First-principles data

* Br₄F₂Hf₃Mo₄N₆S₈Zr₃ (R3): DFT (r2SCAN) crystallographic density D_x 5.44 g/cm3, formation energy with respect to competing phases 17 meV per atom, E_coh 5.64 eV per atom
* C₂MgTc (P6₃/mmc): DFT (r2SCAN) crystallographic density D_x 5.86 g/cm3, E_coh 5.48 eV per atom, total DOS at the Fermi energy 0.532 per eV per atom
* GaGe₃Ru₄ (R3): DFT (PBEsol) crystallographic density D_x 10.26 g/cm3, ⟨d_NN⟩ 2.445 Å, length of lattice vector a 6.789 Å, c-axis length 8.413 Å, mean Ru-site bond distance (CN = 13) 2.757 Å
* K₃NaO₁₂Ta₄ (Im3̄m): DFT (r2SCAN) crystallographic density D_x 6.96 g/cm3, formation energy with respect to competing phases 7 meV per atom, E_coh 6.39 eV per atom
* aluminum trifluoride (Cmcm): DFT (r2SCAN) crystallographic density D_x 2.86 g/cm3, formation energy with respect to competing phases 8 meV per atom, E_coh 5.42 eV per atom [experiment: AlF3 (R-3c): density 3.07 g/cm³ (288 to 298 K), cohesive energy 2067.5 kJ/mol (298 K, standard enthalpy of atomisation)]
* Cu₂HgS₃SeSn (Cm): r2SCAN+rVV10 crystallographic density D_x 5.92 g/cm3, formation energy with respect to competing phases 31 meV per atom, E_coh 3.42 eV per atom
* LaOPZn (P4/nmm): DFT (r2SCAN) crystallographic density D_x 5.76 g/cm3, formation energy with respect to competing phases -112 meV per atom, E_coh 5.00 eV per atom
* non-crystalline TiZrOx (Ti:Zr = 83:17): r2SCAN+rVV10 (remark: a learned potential made the glass) mass density ρ_m 4.31 g/cm3
* Ag₃NaSSe₃Zr (R3m): hybrid DFT (HSE06) crystallographic density D_x 4.702 g/cm3, ⟨d_NN⟩ 2.569 Å, length of lattice vector a 8.851 Å, c-axis length 11.04 Å, average distance from Se to its 5 nearest neighbors 2.720 Å, average distance from S to its 5 nearest neighbors 2.608 Å
* amorphous Zr50N31Al19: DFT (r2SCAN) (remark: a learned potential made the glass) dens. 5.678 g/cm3, average CN 10.1, average bond length 2.817 Å, formation energy -1.07 eV per atom
* La₂Ni₅Sc₃ (P6₃/mmc): DFT (r2SCAN) crystallographic density D_x 5.81 g/cm3, formation energy with respect to competing phases 171 meV per atom, E_coh 4.55 eV per atom, total DOS at the Fermi energy 0.67 per eV per atom
* niobium disulphide (C2/m): r2SCAN+D3(BJ) crystallographic density D_x 4.509 g/cm3, ⟨d_NN⟩ 2.472 Å, length of lattice vector a 5.841 Å, unit-cell parameter b 3.368 Å, c-axis length 5.879 Å, angle between the a and c axes of the conventional cell 90.07 deg [experiment: NbS2 (rhombohedral, R3m): density 4.4 g/cm³ (298 K)]
* MnNbP2O6 (P-1): r2SCAN+U+rVV10 crystallographic density D_x 4.13 g/cm3, formation energy with respect to competing phases 128 meV per atom, total DOS at the Fermi energy 0.02 per eV per atom
* O₆TiZr₂ (P2₁2₁2₁): DFT (r2SCAN) crystallographic density D_x 5.28 g/cm3, formation energy with respect to competing phases 58 meV per atom, E_coh 7.22 eV per atom
* Ag₃Ge₃P₆Sn₂ (I4̄3m): r2SCAN+rVV10 crystallographic density D_x 5.55 g/cm3, E_coh 3.64 eV per atom
* cadmium thioindate (Fd3̄m): DFT (r2SCAN) crystallographic density D_x 4.81 g/cm3, formation energy with respect to competing phases -36 meV per atom, E_coh 3.33 eV per atom [experiment: density 4.934 g/cm³ (spinel, X-ray density)]
* SrCrF6 (C2/m): r2SCAN+U crystallographic density D_x 4.21 g/cm3
* TiTaIr2 (Pm): DFT (r2SCAN) crystallographic density D_x 16.21 g/cm3, ⟨d_NN⟩ 2.597 Å, length of lattice vector a 2.893 Å, unit-cell parameter b 4.465 Å, c-axis length 4.904 Å, angle between the a and c axes of the conventional cell 97.40 deg
* zinc(II) oxide (Pm3̄n): DFT (r2SCAN) crystallographic density D_x 4.666 g/cm3, ⟨d_NN⟩ 1.973 Å, length of lattice vector a 5.580 Å, mean Zn-site bond distance (CN = 4) 1.973 Å [experiment: ZnO (P63mc): density 5.6 g/cm³ (pigment)]
* Ge₂In (Cmcm): DFT (r2SCAN) crystallographic density D_x 5.96 g/cm3, E_coh 3.37 eV per atom, total DOS at the Fermi energy 0.18 per eV per atom
* amorphous GeO2: r2SCAN+rVV10 (remark: a learned potential made the glass) mass density ρ_m 3.70 g/cm3
* MoO2F (I4/m): r2SCAN+U crystallographic density D_x 4.48 g/cm3, formation energy with respect to competing phases 43 meV per atom
* Sc2GaSi2 (P4/mbm): DFT (r2SCAN) crystallographic density D_x 4.141 g/cm3, ⟨d_NN⟩ 2.538 Å, length of lattice vector a 6.582 Å, c-axis length 3.994 Å, mean Sc-site bond distance (CN = 15) 3.091 Å
* amorphous Zr₁₄La₇.₉Si₇.₂Y₆.₈O₆₄.₂: r2SCAN+rVV10 (remark: a learned potential made the glass) mass density ρ_m 5.14 g/cm3
* amorphous cobalt-yttrium-boron (69 at.% Co, 24 at.% Y and 7 at.% B): DFT (r2SCAN) (remark: a learned potential made the glass) mass density ρ_m 6.86 g/cm3
* amorphous antimony-tellurium-selenium (16 at.% Sb, 76 at.% Te and 8 at.% Se): r2SCAN+rVV10 (remark: a learned potential made the glass) mass density ρ_m 5.81 g/cm3
* amorphous iron-aluminum-boron-phosphorus (68 at.% Fe, 7 at.% Al, 7 at.% B and 18 at.% P): DFT (r2SCAN) (remark: a learned potential made the glass) dens. 6.654 g/cm3, average CN 11.935, average bond length 2.528 Å, formation energy -0.114 eV per atom
* C₂Sc₃ (P3̄m1): r2SCAN+rVV10 crystallographic density D_x 3.32 g/cm3
* Ti6AlC4 (Cmcm): DFT (r2SCAN) crystallographic density D_x 4.53 g/cm3, formation energy with respect to competing phases 54 meV per atom, E_coh 6.49 eV per atom, total DOS at the Fermi energy 0.41 per eV per atom
* Mg2Zn3 (R-3m): DFT (r2SCAN) crystallographic density D_x 4.89 g/cm3, formation energy with respect to competing phases 12 meV per atom, E_coh 1.70 eV per atom, total DOS at the Fermi energy 0.27 per eV per atom
* HfO₄V (C2/m): r2SCAN+U crystallographic density D_x 6.25 g/cm3, formation energy with respect to competing phases 48 meV per atom
* P2S3 (P-1): rVV10 crystallographic density D_x 2.242 g/cm3, ⟨d_NN⟩ 2.159 Å, length of lattice vector a 5.623 Å, unit-cell parameter b 8.720 Å, c-axis length 10.22 Å, mean P-site bond distance (CN = 3) 2.173 Å